First-principles data

Task: estimate the r²SCAN result for Lu3SbO7 [P-1, triclinic].
Answer: energy above the ground-state hull 0.0 meV/atom, atomization energy per atom 6.42 eV atom⁻¹, theoretical density 9.05 g/cm3 and E_form (SOC) -3.194 eV atom⁻¹

Task: estimate the r²SCAN+rVV10 result for Cs6ZnBr8 [R-3, rhombohedral].
Answer: energy above the ground-state hull 91 meV/atom, atomization energy per atom 3.01 eV atom⁻¹ and theoretical density 4.16 g/cm3